Computed values

cubic PdNiF6 [Fm-3m] by r²SCAN+U shifted to the HSE06 gap -> direct-transition absorption onset at α = 10 × 10⁴ cm⁻¹ 4.07 eV, linear absorption coefficient (direct transitions, 589 nm) 0.00 per μm, theoretical maximum power conversion efficiency of a 0.5 μm thick solar cell from direct absorption 2.7 %
orthorhombic ZnPdHf4 [Cmmm] by DFT (r2SCAN) (remark: metallic, and in good metals electrons carry most of the heat) -> ratio of bulk to shear moduli (K/G) 2.28, vl 4.05 km s⁻¹, transverse speed of sound 2.13 km s⁻¹, mean sound speed 2.38 km s⁻¹, Debye temperature (ΘD) 264 K, minimum lattice thermal conductivity κ_min 0.64 W m⁻¹ K⁻¹
monoclinic Ru3Ba2O8 [C2/m] by DFT (r2SCAN) -> lattice parameter a 11.85 Å, b-axis lattice constant 6.351 Å, unit cell dimension c 5.455 Å, ρ 6.099 g/cc, nearest-neighbor distance averaged over all atoms 2.066 Å, conventional unit-cell parameter β 110.5 degrees
tetragonal Tb2Ge2O7 by DFT (r2SCAN) -> effective mass of conduction electrons within the a–b plane 0.52 m₀, me* along c 0.37 m₀
monoclinic C6H6N4O3Pb [P21/c] by r²SCAN+rVV10 -> effective hole mass parallel to b 1.2 m₀, hole eff. mass (c direction) 3.1 m₀, hole effective mass perpendicular to the bc plane 50 m₀
Fe4IrCuGe2 [P-4m2] by HISS -> magnetic moment 1.56 μB/atom
bixbyite In2O3, In vacancy hopping, q=-3 by RPA+ on r²SCAN's orbitals (remark: not checked against measurements) -> migration energy for a single jump over the second-shortest distance (3.37 Å) 2.13 eV
tetragonal Al5IrLa [P4/mmm] by DFT (r2SCAN) -> real part ε1 of the complex permittivity for 633 nm light -0.10, optical dielectric constant (imaginary part, 633 nm) 18
SrPtSbO6 [P312], (0001) surface, ending in half a plane of Sr over 3 O by DFT (r2SCAN) -> surface energy γ 0.84 J m-2
monoclinic NiW [P21/m] by DFT (r2SCAN) -> principal component of the electric field gradient at the tungsten site -8.68 ×10²¹ V/m², EFG asymmetry parameter η at the W site 0.62, principal component of the electric field gradient at the nickel site 1.77 ×10²¹ V/m², EFG asymmetry parameter η at the Ni site 0.40, modulus of the nickel nuclear quadrupole coupling e²Qq/h 6.93 MHz, highest Ni NQR frequency 3.55 MHz
orthorhombic Bi4Se3S3 [Pmc21] by r²SCAN+rVV10 -> modulus of rigidity 17 GPa, Young's modulus 44 GPa
orthorhombic CrAlZnO4 [Imma], 600 K by r²SCAN+U -> median free path ℓ of the phonons that carry heat 54 nm, median vg (heat carriers) 4.2 km s⁻¹, median phonon lifetime (heat-carrying modes) 11 ps
rhombohedral SrKP [R-3m] by DFT (PBEsol) -> E_f -0.63 eV atom⁻¹
orthorhombic Cd2BaO3 [Cmcm] by hybrid DFT (HSE06) -> E_f -1.47 eV atom⁻¹
cubic Hf3N4 by DFT (r2SCAN) -> energy above the convex hull 87 meV/atom, E_coh 7.25 eV atom⁻¹, ρ 13.02 g/cc, formation energy E_f calculated with spin–orbit coupling (SOC) -1.784 eV atom⁻¹ [experiment: density = 13.06 g/cm³ (cubic (c-Hf3N4))]
cubic Sr3NF3 [Pm-3m] by DFT (r2SCAN) -> centroid of the Sr-projected phonon DOS 135 cm^-1, centroid of the N-projected phonon DOS 365 cm^-1, centroid of the F-projected phonon DOS 198 cm^-1